r2SCAN+rVV10 run on BaAgO2Cl (Fmmm) finished: ρ_calc = 5.33 g/cc, decomposition energy (negative if stable) = 41 meV per atom, cohesive energy (E_coh) = 4.13 eV atom⁻¹
GGA-PBE run on Hf₃Ta₂N₃ (I4/mmm) finished: ρ_calc = 14.33 g/cc, decomposition energy (negative if stable) = 3 meV per atom, cohesive energy (E_coh) = 7.66 eV atom⁻¹, density of states at the Fermi energy = 0.39 per eV per atom
r2SCAN+D4 run on TiNbO₄ (P-1) finished: ρ_calc = 5.19 g/cc
GGA-PBE run on EuRu₂Si₂ (I4/mmm) finished: ρ_calc = 7.78 g/cc, decomposition energy (negative if stable) = -101 meV per atom, cohesive energy (E_coh) = 5.68 eV atom⁻¹, density of states at the Fermi energy = 0.89 per eV per atom
r²SCAN run on ReRuRh (Cmcm) finished: ρ_calc = 15.58 g/cc, cohesive energy (E_coh) = 6.57 eV atom⁻¹, density of states at the Fermi energy = 0.75 per eV per atom
GGA-PBEsol run on K₂Au₃Tl (P6₃/mmc) finished: ρ_calc = 10.00 g/cc, density of states at the Fermi energy = 0.47 per eV per atom
r²SCAN run on YPS (P21/m) finished: ρ_calc = 4.20 g/cc, decomposition energy (negative if stable) = -39 meV per atom, cohesive energy (E_coh) = 5.29 eV atom⁻¹
r2SCAN+D3 run on Mg(OH)2·H2O (Cc) finished: ρ_calc = 2.34 g/cc
r²SCAN run on ScTi₄C₄N (I4/mmm) finished: ρ_calc = 4.77 g/cc, cohesive energy (E_coh) = 6.98 eV atom⁻¹, density of states at the Fermi energy = 0.12 per eV per atom
r²SCAN run on La₄RuCuI₂ (R-3m) finished: ρ_calc = 6.28 g/cc, decomposition energy (negative if stable) = 69 meV per atom, cohesive energy (E_coh) = 4.34 eV atom⁻¹, density of states at the Fermi energy = 0.56 per eV per atom
r²SCAN run on Nb2Ga2C (R-3m) finished: ρ_calc = 7.17 g/cc, cohesive energy (E_coh) = 5.70 eV atom⁻¹, density of states at the Fermi energy = 0.40 per eV per atom
r²SCAN run on LiMgAlH6 (P-31c) finished: ρ_calc = 1.36 g/cc, decomposition energy (negative if stable) = 10 meV per atom, cohesive energy (E_coh) = 2.56 eV atom⁻¹
r2SCAN+rVV10 run on SrTa₂Cl₁₂ (I-42d) finished: ρ_calc = 3.54 g/cc, decomposition energy (negative if stable) = 1 meV per atom, cohesive energy (E_coh) = 4.20 eV atom⁻¹
r²SCAN run on NaRh₂B₂ (Fddd) finished: ρ_calc = 5.95 g/cc, decomposition energy (negative if stable) = 6 meV per atom, cohesive energy (E_coh) = 5.21 eV atom⁻¹, density of states at the Fermi energy = 0.21 per eV per atom
r²SCAN run on TlTa(BO₃)₂ (R-3c) finished: ρ_calc = 6.35 g/cc, decomposition energy (negative if stable) = 14 meV per atom, cohesive energy (E_coh) = 6.49 eV atom⁻¹
r2SCAN+U run on K₂MnVCl₆ (Fm-3m) finished: ρ_calc = 2.63 g/cc